DFT results

Y2FeRuSi2 (P-4m2); r²SCAN; elastic stiffness constant C11 170 GPa; elastic stiffness constant C12 84.9 GPa; elastic stiffness constant C13 78.6 GPa; elastic stiffness constant C33 121 GPa; elastic stiffness constant C44 67.5 GPa; elastic stiffness constant C66 87.9 GPa